First-principles data

[r2SCAN+SOC] tetragonal Ag2MgGeSe4 (space group I-4) (remark: The undoped crystal's own electrons and holes change the coefficient by 10 μV/K or more up to 10¹⁸ per cm³ at 900 K, and the second set's often at heavier doping and lower temperature too. Those values hang on the gap, and on giving electrons and holes the same relaxation time. r2SCAN usually makes a gap too narrow. HSE06 gives these bands a gap of 1.54 eV): undoped electrical conductivity over relaxation time along the a axis at 600 K = 0.00035 ×10¹⁸ per Ω m s, undoped electrical conductivity over relaxation time along the a axis at 900 K = 0.017 ×10¹⁸ per Ω m s, σc/τ (undoped, 600 K) = 0.00037 ×10¹⁸ per Ω m s, σc/τ (undoped, 900 K) = 0.018 ×10¹⁸ per Ω m s
[r2SCAN+SOC] Ti3GaC2 MAX phase (remark: The undoped crystal's own electrons and holes change the coefficient by 10 μV/K or more up to 10²¹ per cm³ at 300 K, up to 10²¹ at 600 K and up to 10²¹ at 900 K, and the second set's often at heavier doping and lower temperature too. Those values hang on the overlap, and on giving electrons and holes the same relaxation time. r2SCAN can close a real gap. HSE06 gives these bands no gap): undoped electrical conductivity over relaxation time along the a axis at 300 K = 360 ×10¹⁸ per Ω m s, undoped electrical conductivity over relaxation time along the a axis at 600 K = 360 ×10¹⁸ per Ω m s, undoped electrical conductivity over relaxation time along the a axis at 900 K = 350 ×10¹⁸ per Ω m s
[r2SCAN+SOC] tetragonal dysprosium silver telluride (DyAgTe2) (space group P-421m) (remark: The undoped crystal's own electrons and holes change the coefficient by 10 μV/K or more up to 10¹⁸ per cm³ at 900 K, and the second set's often at heavier doping and lower temperature too. Those values hang on the gap, and on giving electrons and holes the same relaxation time. r2SCAN usually makes a gap too narrow. In the DFT code and without spin-orbit coupling, HSE06 gives these bands a gap of 1.42 eV): undoped electrical conductivity over relaxation time along the a axis at 600 K = 0.00021 ×10¹⁸ per Ω m s, undoped electrical conductivity over relaxation time along the a axis at 900 K = 0.011 ×10¹⁸ per Ω m s, σc/τ (undoped, 600 K) = 0.00031 ×10¹⁸ per Ω m s, σc/τ (undoped, 900 K) = 0.018 ×10¹⁸ per Ω m s
[HSE06+SOC] orthorhombic inverse perovskite Ca3GeO (space group Pnma): σc/τ (undoped, 300 K) = 4.2e-06 ×10¹⁸ per Ω m s, σc/τ (undoped, 600 K) = 0.0074 ×10¹⁸ per Ω m s, σc/τ (undoped, 900 K) = 0.12 ×10¹⁸ per Ω m s
[HSE06+SOC] BiInS2 (space group C2/c): undoped electrical conductivity over relaxation time along the best-conducting direction at 300 K = 390 ×10¹⁸ per Ω m s, undoped electrical conductivity over relaxation time along the best-conducting direction at 600 K = 390 ×10¹⁸ per Ω m s, undoped electrical conductivity over relaxation time along the best-conducting direction at 900 K = 390 ×10¹⁸ per Ω m s, undoped electrical conductivity over relaxation time along the second principal axis at 300 K = 370 ×10¹⁸ per Ω m s, undoped electrical conductivity over relaxation time along the second principal axis at 600 K = 370 ×10¹⁸ per Ω m s, undoped electrical conductivity over relaxation time along the second principal axis at 900 K = 370 ×10¹⁸ per Ω m s
[r2SCAN+SOC] monoclinic lanthanum silver bismuth sulfide (LaAg2BiS4) (space group P2/m) (remark: The undoped crystal's own electrons and holes change the coefficient by 10 μV/K or more up to 10¹⁹ per cm³ at 900 K, and the second set's often at heavier doping and lower temperature too. Those values hang on the gap, and on giving electrons and holes the same relaxation time. r2SCAN usually makes a gap too narrow. HSE06 gives these bands a gap of 1.05 eV): undoped electrical conductivity over relaxation time along the best-conducting direction at 600 K = 0.0087 ×10¹⁸ per Ω m s, undoped electrical conductivity over relaxation time along the best-conducting direction at 900 K = 0.21 ×10¹⁸ per Ω m s, undoped electrical conductivity over relaxation time along the second principal axis at 600 K = 0.0062 ×10¹⁸ per Ω m s, undoped electrical conductivity over relaxation time along the second principal axis at 900 K = 0.13 ×10¹⁸ per Ω m s, undoped electrical conductivity normalised by relaxation time τ (third principal axis, 600 K) = 0.0034 ×10¹⁸ per Ω m s, undoped electrical conductivity normalised by relaxation time τ (third principal axis, 900 K) = 0.078 ×10¹⁸ per Ω m s
[r2SCAN+SOC] AuPS4 (space group P-1) (remark: The undoped crystal's own electrons and holes change the coefficient by 10 μV/K or more up to 10¹⁸ per cm³ at 900 K, and the second set's often at heavier doping and lower temperature too. Those values hang on the gap, and on giving electrons and holes the same relaxation time. r2SCAN usually makes a gap too narrow. HSE06 gives these bands a gap of 1.90 eV): electrical conductivity per relaxation time σ/τ of the undoped material at 600 K = 6.1e-05 ×10¹⁸ per Ω m s, electrical conductivity per relaxation time σ/τ of the undoped material at 900 K = 0.0048 ×10¹⁸ per Ω m s
[r2SCAN+SOC] IrAl3 (space group P63/mmc) (remark: The undoped crystal's own electrons and holes change the coefficient by 10 μV/K or more up to 10²¹ per cm³ at 300 K, up to 10²¹ at 600 K and up to 10²¹ at 900 K, and the second set's often at heavier doping and lower temperature too. Those values, of which some even have their sign reversed, hang on the overlap, and on giving electrons and holes the same relaxation time. HSE06 gives these bands no gap): electrical conductivity per relaxation time σ/τ of the undoped material at 300 K = 220 ×10¹⁸ per Ω m s, electrical conductivity per relaxation time σ/τ of the undoped material at 600 K = 220 ×10¹⁸ per Ω m s, electrical conductivity per relaxation time σ/τ of the undoped material at 900 K = 220 ×10¹⁸ per Ω m s
[HSE06+SOC] monoclinic Ta2PdSe2S4 (space group C2/m): electrical conductivity per relaxation time σ/τ of the undoped material at 300 K = 35 ×10¹⁸ per Ω m s, electrical conductivity per relaxation time σ/τ of the undoped material at 600 K = 41 ×10¹⁸ per Ω m s, electrical conductivity per relaxation time σ/τ of the undoped material at 900 K = 47 ×10¹⁸ per Ω m s
[HSE06+SOC] 3R-MoTe2 (space group R3m): undoped electrical conductivity over relaxation time along the a axis at 600 K = 0.00018 ×10¹⁸ per Ω m s, undoped electrical conductivity over relaxation time along the a axis at 900 K = 0.015 ×10¹⁸ per Ω m s, σc/τ (undoped, 600 K) = 9.9e-05 ×10¹⁸ per Ω m s, σc/τ (undoped, 900 K) = 0.0084 ×10¹⁸ per Ω m s
[r2SCAN+SOC] orthorhombic tin oxide (Sn3O4) (space group Pbam) (remark: The undoped crystal's own electrons and holes change the coefficient by 10 μV/K or more up to 10¹⁸ per cm³ at 900 K, and the second set's often at heavier doping and lower temperature too. Those values hang on the gap, and on giving electrons and holes the same relaxation time. r2SCAN usually makes a gap too narrow. HSE06 gives these bands a gap of 1.77 eV): electrical conductivity per relaxation time σ/τ of the undoped material at 600 K = 2.7e-05 ×10¹⁸ per Ω m s, electrical conductivity per relaxation time σ/τ of the undoped material at 900 K = 0.0039 ×10¹⁸ per Ω m s
[HSE06+SOC] orthorhombic CdSnSbP (space group I212121): undoped electrical conductivity over relaxation time along the a axis at 300 K = 0.0027 ×10¹⁸ per Ω m s, undoped electrical conductivity over relaxation time along the a axis at 600 K = 0.12 ×10¹⁸ per Ω m s, undoped electrical conductivity over relaxation time along the a axis at 900 K = 0.54 ×10¹⁸ per Ω m s, undoped electrical conductivity over relaxation time along the b axis at 300 K = 0.0022 ×10¹⁸ per Ω m s, undoped electrical conductivity over relaxation time along the b axis at 600 K = 0.11 ×10¹⁸ per Ω m s, undoped electrical conductivity over relaxation time along the b axis at 900 K = 0.48 ×10¹⁸ per Ω m s
[r2SCAN+SOC] hexagonal intermetallic TbCuPb (space group P63mc) (remark: The undoped crystal's own electrons and holes change the coefficient by 10 μV/K or more up to 10²⁰ per cm³ at 300 K, up to 10²⁰ at 600 K and up to 10²¹ at 900 K, and the second set's often at heavier doping and lower temperature too. Those values, of which some even have their sign reversed, hang on the overlap, and on giving electrons and holes the same relaxation time. r2SCAN can close a real gap. In the DFT code and without spin-orbit coupling, HSE06 gives these bands no gap): electrical conductivity per relaxation time σ/τ of the undoped material at 300 K = 68 ×10¹⁸ per Ω m s, electrical conductivity per relaxation time σ/τ of the undoped material at 600 K = 68 ×10¹⁸ per Ω m s, electrical conductivity per relaxation time σ/τ of the undoped material at 900 K = 69 ×10¹⁸ per Ω m s
[r2SCAN+SOC] trigonal strontium germanide (SrGe2) (space group P-3m1) (remark: The undoped crystal's own electrons and holes change the coefficient by 10 μV/K or more up to 10²⁰ per cm³ at 300 K, up to 10²⁰ at 600 K and up to 10²⁰ at 900 K, and the second set's often at heavier doping and lower temperature too. Those values, of which some even have their sign reversed, hang on the overlap, and on giving electrons and holes the same relaxation time. r2SCAN can close a real gap. HSE06 gives these bands no gap): electrical conductivity per relaxation time σ/τ of the undoped material at 300 K = 51 ×10¹⁸ per Ω m s, electrical conductivity per relaxation time σ/τ of the undoped material at 600 K = 55 ×10¹⁸ per Ω m s, electrical conductivity per relaxation time σ/τ of the undoped material at 900 K = 60 ×10¹⁸ per Ω m s
[r2SCAN+SOC] orthorhombic magnesium titanium nitride (MgTiN2) (space group Pnma) (remark: The undoped crystal's own electrons and holes change the coefficient by 10 μV/K or more up to 10¹⁸ per cm³ at 900 K, and the second set's often at heavier doping and lower temperature too. Those values hang on the gap, and on giving electrons and holes the same relaxation time. r2SCAN usually makes a gap too narrow. HSE06 gives these bands a gap of 1.65 eV): undoped electrical conductivity over relaxation time along the a axis at 600 K = 0.00031 ×10¹⁸ per Ω m s, undoped electrical conductivity over relaxation time along the a axis at 900 K = 0.011 ×10¹⁸ per Ω m s, undoped electrical conductivity over relaxation time along the b axis at 600 K = 0.0012 ×10¹⁸ per Ω m s, undoped electrical conductivity over relaxation time along the b axis at 900 K = 0.044 ×10¹⁸ per Ω m s, σc/τ (undoped, 600 K) = 0.00029 ×10¹⁸ per Ω m s, σc/τ (undoped, 900 K) = 0.011 ×10¹⁸ per Ω m s
[HSE06+SOC] BiSiTe3 (space group P-31m): undoped electrical conductivity over relaxation time along the a axis at 300 K = 0.0012 ×10¹⁸ per Ω m s, undoped electrical conductivity over relaxation time along the a axis at 600 K = 0.10 ×10¹⁸ per Ω m s, undoped electrical conductivity over relaxation time along the a axis at 900 K = 0.58 ×10¹⁸ per Ω m s, σc/τ (undoped, 300 K) = 0.00048 ×10¹⁸ per Ω m s, σc/τ (undoped, 600 K) = 0.038 ×10¹⁸ per Ω m s, σc/τ (undoped, 900 K) = 0.23 ×10¹⁸ per Ω m s